{"formula": "TaTiSr3O7", "sg": "#44", "xc": "r2SCAN", "mean-field ordering temperature [K]": 383, "Curie–Weiss temperature [K]": 380}
{"formula": "Ni9Co7", "sg": "#221", "xc": "r2SCAN", "absorptive part of the interband relative permittivity at 0.5 eV": 51, "absorptive part of the interband relative permittivity at 0.75 eV": 34, "absorptive part of the interband relative permittivity at 1 eV": 26, "absorptive part of the interband relative permittivity at 1.25 eV": 15, "absorptive part of the interband relative permittivity at 1.5 eV": 14, "absorptive part of the interband relative permittivity at 2 eV": 16}
{"formula": "AcO2H2Cl", "sg": "#11", "xc": "r2SCAN", "density of states effective mass for electrons [m0]": 0.40, "effective density of states in the conduction band at 300 K [cm⁻³]": 6.3e+18, "energy of the next conduction band above the lowest one [eV]": 0.37, "hole effective mass mh* [m0]": 1.7, "density of states effective mass of holes [m0]": 1.7, "effective valence band density of states (300 K) [cm⁻³]": 5.7e+19}
{"formula": "OsTc7N4", "sg": "P-3m1", "case": "(0001) surface", "xc": "r2SCAN", "γ_surf [J/m²]": 1.74}
{"formula": "RhFeNb6", "sg": "#200", "xc": "r2SCAN", "formation energy per atom [eV/atom]": -0.15}
{"formula": "Cu2InGaS4", "sg": "I-4", "case": "+1.5% uniaxial strain along [110]", "xc": "HSE06", "remark": "without LO-TO splitting", "highest phonon wavenumber at q = 0 (without LO–TO splitting) [1/cm]": 342}
{"formula": "ZnAgHf", "sg": "#187", "xc": "LDA", "electronic density of states near the Fermi level (within about 0.2 eV) [states/eV per atom]": 0.496, "mean Fermi velocity ⟨vF⟩ [10⁵ m/s]": 5.180}
{"formula": "Al3Cu2PdZr2Hf", "sg": "#38", "xc": "r2SCAN", "intraband plasma frequency [eV]": 2.64, "Fermi velocity vF (rms) [×10⁵ m/s]": 3.28, "electrical resistivity times electron MFP [×10⁻¹⁶ Ω m²]": 24.6, "minimum plasma frequency [eV]": 1.92, "plasma frequency along the direction where it is highest [eV]": 3.61, "ρλ product along the best axis [×10⁻¹⁶ Ω m²]": 14.3}
{"formula": "KTa2Te4", "sg": "C2/m", "xc": "r2SCAN+rVV10", "C_abs/V of a small sphere in water (400–700 nm) [μm²/μm³]": 9.8, "C_abs/V of a small sphere in water (700–1350 nm) [μm²/μm³]": 5.7}
{"formula": "PtTi3N", "sg": "#167", "xc": "r2SCAN", "Ti 3d PDOS at EF (states/eV/Ti atom)": 0.77, "Pt 5d PDOS at EF (states/eV/Pt atom)": 0.23, "N 2p PDOS at EF (states/eV/N atom)": 0.033}
{"formula": "Ce2U3O10", "sg": "P-1", "xc": "HSE06", "maximum absolute site-projected moment within U spheres [μ_B]": 1.64, "maximum absolute site-projected moment within Ce spheres [μ_B]": 0.54}
{"formula": "Pt3Pd6Tl2Cd", "sg": "C2/m", "xc": "r2SCAN+rVV10+SOC", "electronic density of states near the Fermi level (within about 0.4 eV) [states/eV per atom]": 0.760}
{"formula": "SnBa5Cl5", "sg": "#12", "xc": "r2SCAN+rVV10", "unscreened Drude plasma frequency ħω_p [eV]": 2.03, "minimum Drude plasma frequency over polarization directions [eV]": 1.73, "solar absorptance of an opaque sample [%]": 78, "daylight transmittance of a 10 nm film [%]": 70, "width of the hyperbolic frequency range [eV]": 0.00, "mean interband ε″ (800–2500 nm)": 3.5}
{"formula": "Pt4GeSi", "sg": "#123", "xc": "WC", "electronic density of states near the Fermi level (within about 0.2 eV) [states/eV per atom]": 0.269}
{"formula": "CrAlS3", "sg": "#62", "xc": "r2SCAN", "stiffness coefficient c11 [GPa]": 58.4, "stiffness coefficient c12 [GPa]": 21.7, "stiffness coefficient c13 [GPa]": 37.9, "stiffness coefficient c22 [GPa]": 133, "stiffness coefficient c23 [GPa]": 15.8, "stiffness coefficient c33 [GPa]": 67.5}
{"formula": "Al2Au3La", "sg": "#63", "xc": "r2SCAN", "absorptive part of the interband relative permittivity at 3 eV": 14, "absorptive part of the interband relative permittivity at 5 eV": 6.2}
{"formula": "AlAu4Ca2Si3", "sg": "#115", "xc": "r2SCAN", "unscreened Drude plasma frequency ħω_p [eV]": 5.64, "minimum Drude plasma frequency over polarization directions [eV]": 5.58, "position of the lowest plasmon resonance [eV]": 14.68, "plasmonic figure of merit −ε′/ε″ at 633 nm": 0.23, "solar absorptance of an opaque sample [%]": 39, "daylight transmittance of a 10 nm film [%]": 37}
{"formula": "C16H12Ag2N8", "sg": "#2", "xc": "r2SCAN+rVV10", "stiffness coefficient c44 [GPa]": 6.6, "stiffness coefficient c55 [GPa]": 11.3, "stiffness coefficient c66 [GPa]": 8.3, "stiffness coefficient c14 [GPa]": 3.0, "stiffness coefficient c15 [GPa]": -8.3, "stiffness coefficient c16 [GPa]": -2.9}
{"formula": "MnMg15", "sg": "#187", "xc": "r2SCAN + spin-orbit coupling", "E_MAE [meV per magnetic atom]": -0.034, "μ₀M_spin [T]": 0.14}
{"formula": "Np2Sr2O7", "sg": "#11", "xc": "HSE06", "calculated smallest direct band-gap energy Eg,dir [eV]": 2.97}
{"formula": "Ba3Ag3Sn", "sg": "C2/m", "xc": "r2SCAN", "5p orbital population per Sn atom (occupied states)": 3.9, "mean energy of the filled tin 5p states measured from the Fermi level [eV]": -1.42}
{"formula": "glassy Te50S35Si10As5", "xc": "r2SCAN+rVV10", "remark": "a learned potential made the glass; the alloy has partly unmixed", "average Z*(As) [e]": 2.20, "average Z*(S) [e]": -1.63, "average Z*(Si) [e]": 2.79, "average Z*(Te) [e]": 0.31}
{"formula": "Li2ThAs2O8", "sg": "#14", "xc": "r2SCAN", "density of states effective mass for electrons [m0]": 0.59, "effective density of states in the conduction band at 300 K [cm⁻³]": 1.1e+19, "energy of the next conduction band above the lowest one [eV]": 0.30, "hole effective mass mh* [m0]": 16, "density of states effective mass of holes [m0]": 10, "effective valence band density of states (300 K) [cm⁻³]": 8.3e+20}
{"formula": "VCrMn2Se6", "sg": "#146", "case": "at T = 300 K", "xc": "r2SCAN", "remark": "metallic, and in good metals electrons carry most of the heat; the lattice part leaves out scattering by electrons, so may be too high", "lattice thermal conductivity along the a axis within a single 100 nm grain [W/m-K]": 2.9, "lattice thermal conductivity along the b axis within a single 100 nm grain [W/m-K]": 2.9, "phonon thermal conductivity in the c direction inside one 100 nm grain [W/m-K]": 3.8}
{"formula": "GeSi64", "sg": "#215", "case": "at T = 600 K", "xc": "r2SCAN", "median mean free path of heat carriers [nm]": 12, "median group velocity vg of the heat carriers [km/s]": 3.0, "median lifetime of the phonons responsible for heat conduction [ps]": 4.0}
{"formula": "Ca2Y2O5", "sg": "Pbam", "xc": "r2SCAN", "net magnetization [μB/atom]": 0.00}
{"formula": "trigermanium tetranitride", "sg": "#220", "xc": "r2SCAN", "stiffness coefficient c11 [GPa]": 291, "stiffness coefficient c12 [GPa]": 164, "stiffness coefficient c44 [GPa]": 163}
{"formula": "zinc tantalate", "sg": "#150", "xc": "r2SCAN", "3d orbital population per Zn atom (occupied states)": 9.9, "occupied Zn 3d band center relative to the valence band maximum [eV]": -4.11, "5d orbital population per Ta atom (occupied states)": 2.3, "occupied Ta 5d band center relative to the valence band maximum [eV]": -3.90, "2p orbital population per O atom (occupied states)": 5.0, "occupied O 2p band center relative to the valence band maximum [eV]": -2.64}
{"formula": "InCoMg4", "sg": "#71", "xc": "r2SCAN", "remark": "metallic, and in good metals electrons carry most of the heat", "ratio of bulk modulus to shear modulus": 1.91, "longitudinal sound velocity vL [km/s]": 4.71, "transverse wave speed cT [km/s]": 2.62, "average acoustic velocity [km/s]": 2.91, "ΘD [K]": 318, "κph,min [W/m-K]": 0.74}
{"formula": "NiSi(111) on top of BaF2(111)", "xc": "r2SCAN+rVV10", "minimum interfacial distance [Å]": 1.96, "interface dipole Δ [eV]": 1.03}
{"formula": "NbHTeSe", "sg": "#160", "xc": "HSE06", "calculated smallest direct band-gap energy Eg,dir [eV]": 2.16, "calculated fundamental gap including spin–orbit effects [eV]": 1.50, "calculated direct band gap with SOC [eV]": 2.07}
{"formula": "monoclinic hafnium(IV) oxide", "case": "Sn_Hf-Ba_Hf pair", "xc": "HSE06", "remark": "some electrons of Ba_Hf–Sn_Hf(-4) may be the host's own; the host may rearrange around Ba_Hf–Sn_Hf(-4); shallow levels aren't counted", "lowest stable net charge [e]": -4}